Simulation summary

tetragonal Fe3Co2 intermetallic (space group P4/mmm, No. 123) | DFT-r2SCAN | unit-cell volume (Z = 2) 114.5 Å³
Ba2SeH2 (space group I4/mmm) | DFT-r2SCAN | volume of the unit cell 243.4 Å³ | number of atoms in the cell 10 | volume per atom 24.34 Å³
orthorhombic ordered Rh3As0.5P1.5 (space group Fmm2, No. 42) | DFT-r2SCAN | unit cell volume (40 atoms) 569.9 Å³
monoclinic SrWBS5 (space group Pc, No. 7) | DFT-r2SCAN | unit-cell volume 716.5 Å³ | number of formula units Z 4 | volume per atom 22.39 Å³
orthorhombic magnesium lead sulfide (MgPb4S5) (space group Immm, No. 71) | DFT-PBEsol | cell volume 483.6 Å³ | number of atoms in the cell 20 | volume per atom 24.18 Å³
W2MoSe9 (space group Cmmm) | DFT-PBE | cell volume V (Z = 2) 787.9 Å³ | volume per atom 32.83 Å³
Y3Sc2Al3O12 garnet | BEEF-vdW | unit cell volume 1933 Å³ | number of atoms in the cell 160
tetragonal ordered In0.4Ga0.4Al0.2 (space group P4/mbm, No. 127) | DFT-r2SCAN | unit cell volume 215.2 Å³ | number of atoms in the cell 10
orthorhombic strontium titanium nickel arsenide (SrTiNiAs2) (space group F222, No. 22) | DFT-r2SCAN | unit cell volume (Z = 12) 1231 Å³
rhombohedral In5P4As (space group R3m, No. 160) | MACE-MPA-0 (machine-learned potential) | unit cell volume (hexagonal axes) 817.7 Å³ | number of formula units Z 3
rhombohedral lithium niobium sulfide (LiNbS3) (space group R3c, No. 161) | PET-MAD-S 1.6 (machine-learned potential) | unit-cell volume (hexagonal axes, Z = 6) 581.0 Å³ | volume per atom 19.37 Å³
trigonal In6N5As (space group P31m, No. 157) | GFN1-xTB (tight binding) | unit cell volume 221.4 Å³ | number of atoms in the cell 12